Calculations on Ca3LuTi4O12 (space group No. 6) with r2SCAN+U yield a saturation magnetic polarisation J_s of 0.052 T and a spin polarization P at the Fermi energy of 100 %.

Calculations on FeCo3 (space group P2/m) with DFT-r2SCAN yield a saturation magnetic polarisation J_s of 2.24 T and a spin polarization P at the Fermi energy of -66 %.

Calculations on Ag6ReF12 (space group No. 148) with DFT-r2SCAN yield a saturation magnetic polarisation J_s of 0.040 T and a spin polarization P at the Fermi energy of 100 %.

With DFT-r2SCAN, we obtain for VPd2Pt5 (space group Pbam) a saturation magnetic polarisation J_s of 0.071 T and a spin polarization P at the Fermi energy of 27 %.

Calculations on Hf4VN4 (space group No. 87) with DFT-r2SCAN yield a saturation magnetic polarisation J_s of 0.13 T and a spin polarization P at the Fermi energy of -57 %.

With DFT-r2SCAN, we obtain for Ni2Pd3Pt (space group No. 12) a saturation magnetic polarisation J_s of 0.44 T and a spin polarization P at the Fermi energy of -54 %.